Calculated properties

SbAlPAs (I41md) by PET-MAD-S 1.6 (machine-learned potential) -> conventional cell volume (16 atoms) 324.2 Å³
Ho2TiO5 (Pnma, no. 62) by r2SCAN -> conventional cell volume (32 atoms) 420.8 Å³
NaLiSe (P4/nmm, no. 129) by PET-OMat-S (machine-learned potential) -> conventional cell volume 122.1 Å³, number of formula units Z 2
NiAs-type titanium monosulfide by PET-OMat-S (machine-learned potential) -> conventional cell volume (Z = 2) 59.07 Å³
CrBi2SnO6 (R3, no. 146) by PBEsol -> conventional cell volume (hexagonal axes) 392.4 Å³, number of atoms in the cell 30
Sr2LaGaO5 (Fmmm, no. 69) by r2SCAN -> conventional cell volume 1056 Å³, number of atoms in the cell 72
Ra2LaBiO6 (P-3m1) by r2SCANh -> conventional cell volume 210.3 Å³, number of atoms in the cell 10
YbRuRhGe2 (I-4m2, no. 119) by r2SCAN -> conventional cell volume (10 atoms) 175.9 Å³
P (phosphorus) (P2/m, no. 10) by rVV10 -> conventional cell volume 83.39 Å³, number of atoms in the cell 4, volume per atom 20.85 Å³
Au2Ga2Sn (P63/mmc, no. 194) by r2SCAN -> conventional cell volume 203.9 Å³, number of formula units Z 2
TaNi2Si2 (I4/mmm, no. 139) by HSEsol -> conventional cell volume 123.5 Å³, number of atoms in the cell 10
LuZr3Al8 (P3m1, no. 156) by r2SCAN -> conventional cell volume 215.0 Å³, number of formula units Z 1
ordered AlAs0.5P0.5 (R3m, no. 160) by PET-OMat-S (machine-learned potential) -> conventional cell volume (hexagonal axes, 24 atoms) 532.0 Å³
SrZnAl2As (P3m1, no. 156) by PBEsol -> conventional cell volume 114.1 Å³, number of formula units Z 1
LaRuSi3 (I4mm, no. 107) by PBE -> conventional cell volume 183.8 Å³, number of atoms in the cell 10
MoPt4 (I4/m) by optB86b-vdW -> conventional cell volume (10 atoms) 152.6 Å³, volume per atom 15.26 Å³